Calculated properties

La2O2Se in P-3m1 by DFT-r2SCAN -> lattice constant a 4.089 Å, lattice constant c 7.166 Å, density 6.222 g/cm³, mean distance to the nearest neighbour 2.549 Å, shortest distance from O to its first shell of neighbours 2.402 Å, longest distance from O to its first shell of neighbours 2.443 Å [experiment: a = 4.07, c = 7.124 Å (hexagonal La2O3 type)]
Hf4NbPtBi2 in I4/mcm by DFT-r2SCAN (remark: the magnetic order is undecided) -> largest atomic moment 0.10 μB, magnetisation 0.05 T, size of the spin polarisation at Fermi level 11 %, lead of parallel spins over the best other order 2 meV per magnetic atom
V₂MnCoIr₂Ga₂ in P4̄m2, #115 by DFT-r2SCAN -> plasma frequency 3.11 eV, rms Fermi velocity 3.13 ×10⁵ m/s, resistivity times mean free path 16.6 ×10⁻¹⁶ Ω m², lowest plasma frequency 2.91 eV, highest plasma frequency 3.21 eV, resistivity times mean free path along best axis 15.2 ×10⁻¹⁶ Ω m²
Y5ScGa2O2 in Amm2 by DFT-PBEsol -> lattice constant a 9.127 Å, lattice constant b 3.560 Å, lattice constant c 12.13 Å, density 5.570 g/cm³, mean distance to the nearest neighbour 2.467 Å
silver magnesium fluoride Ag₃Mg₂F₇ in I4/mmm, #139 by DFT-r2SCAN -> bulk over shear modulus 4.81, longitudinal sound speed 4.43 km/s, transverse sound speed 1.79 km/s, mean sound speed 2.02 km/s, Debye temperature 258 K, minimum lattice thermal conductivity 0.82 W/(m K)
intermetallic Nd₂Rh₂Al in Immm, #71, under 5 GPa pressure by PBEsol+DMFT -> largest lasting moment of a d shell in the paramagnet 0.042 μB, largest instantaneous moment of a d shell 1.174 μB, mass enhancement of the quasiparticles 1.031
sodium magnesium iron oxide Na₂Mg₃Fe₅O₁₀ in P1̄, #2 by r2SCAN+U+rVV10 -> density 4.65 g/cm³, energy above competing phases 28 meV/atom
a-LaAlO (atomic ratio La:Al:O = 20:20:60), F-for-O substitution (F_O), site average at EF = Ev, μ values from the F₂ and O₂ molecules by DFT-HSE06 (remark: this method failed its lab check; a learned potential made the glass; the carrier often lies away from the defect) -> formation energy (charge 0) 1.04 eV, formation energy (charge -1) 5.47 eV
hexagonal La2O3 in P-3m1, C on La's site by DFT-HSE06 (remark: C_La(-3) can rearrange into a lower defect; C_La can rearrange into a lower defect; the host may rearrange around C_La(-3)) -> net spin moment (charge -3) 2 μB
palladium protactinium sulfide PdPaS₃ in P2₁/c, #14 by DFT-r2SCAN -> largest spin moment within a sphere 0.27 μB, best other order less best altermagnet -20 meV per magnetic atom
W₃MoSe₆S₂ in P3m1, #156 by r2SCAN+rVV10 and r2SCAN -> strongest Raman line 255 cm-1, strongest Raman line percent of area 40, strongest Raman line efficiency 1900 ×10⁻⁹ per cm per sr, total Raman efficiency 4800 ×10⁻⁹ per cm per sr, mean electronic permittivity 11.80
CaYSe2 in R-3m by r2SCAN+SOC -> density of states within about 0.2 eV of the Fermi level 0.364 states/eV per atom, mean Fermi velocity 6.343 10⁵ m/s
C8H14O12Sr2 in P21/c by r2SCAN and r2SCAN+rVV10 -> electronic permittivity 2.50, ionic permittivity 2.59, refractive index 1.58, birefringence 0.054, reflectance below the gap 0.051, electronic polarisability 26.8 Å³ per formula unit
intermetallic Ta₄Nb₄Ru in I4/mmm, #139 by PET-OMat-S (machine-learned potential) -> elastic constant C44 35.24 GPa, highest zone-centre vibration of the computed cell 210.5 cm⁻¹, energy of mixing from Ta8Ru and Nb8Ru in the I4/mmm structure 23.74 meV/atom, Poisson's ratio (Hill average) 0.396, longitudinal speed of sound in a polycrystal 4.502 km/s, transverse speed of sound in a polycrystal 1.867 km/s
intermetallic MgPd₅Bi in P4/mmm, #123 by DFT-r2SCAN -> field gradient Vzz (Mg) -0.06 ×10²¹ V/m², field gradient's asymmetry (Mg) 0.00, quadrupole coupling size (Mg) 0.313 MHz, highest NQR line (Mg) 0.094 MHz, field gradient Vzz (Bi) -22.5 ×10²¹ V/m², field gradient's asymmetry (Bi) 0.00
P63/mmc Mg(0001) on P41212 SiO2(001) by r2SCAN+rVV10 with HSE06 band edges (remark: this method failed a lab check: a barrier's change between two metals on one substrate) -> electron barrier 2.31 eV, hole barrier 5.24 eV [experiment: Mg on SiO2 (amorphous): Schottky barrier for electrons 2.45 eV (film, SiO2 electron affinity taken as 0.9 eV, C-V)]